Calculated properties

1. GaMo4S8 (space group F-43m): RPBE volume of the unit cell 974.0 Å³, number of formula units Z 4
2. Ni3Ti (space group I4/mmm): r2SCAN meta-GGA cell volume V (Z = 2) 91.81 Å³
3. AgS2Sc (space group P3m1): r2SCAN meta-GGA unit-cell volume 83.51 Å³, number of formula units Z 1, volume per atom 20.88 Å³
4. Fe5Ga2Si (space group C2/m): r2SCAN meta-GGA cell volume V (16 atoms) 197.6 Å³
5. Al4CoNb2 (space group Cm): r2SCAN meta-GGA cell volume V 215.5 Å³, number of formula units Z 2
6. NaNdSe2 (space group R-3m): GGA-PBE unit cell volume (hexagonal axes, Z = 3) 334.3 Å³
7. CHf2N (space group R-3m): GGA-PBE conventional cell volume (hexagonal axes, Z = 3) 145.5 Å³
8. Cd3O8Sn5 (space group Cm): rVV10 unit cell volume 588.4 Å³, number of atoms in the cell 32